DFT results

ZrCa2Si4O12 (P21/m, No. 11) was studied in r2SCAN, where its magnetic moment per formula unit equals 0.00 μB. NiMnSi (Pnma, No. 62) was studied in PBE, where its magnetic moment per formula unit equals 2.8 μB. antiperovskite SnCo3C was studied in PBEsol, where its magnetic moment per formula unit equals 1.4 μB. Within r²SCAN+U, FeAsO4 (Cmcm, No. 63) is found to have a magnetic moment per formula unit of 0.00 μB. Bi2Pb2La (Cmcm, No. 63) was studied in r2SCAN, where its magnetic moment per formula unit equals 0.00 μB. Within r²SCAN+rVV10, Sb2Se3 (P21/c, No. 14) is found to have a magnetic moment per formula unit of 0.00 μB. AlCsTe2 (I4/mcm, No. 140) was studied in r²SCAN+rVV10, where its magnetic moment per formula unit equals 0.00 μB. Within r2SCAN, PbAl4O8 (C2/m) is found to have a magnetic moment per formula unit of 0.00 μB.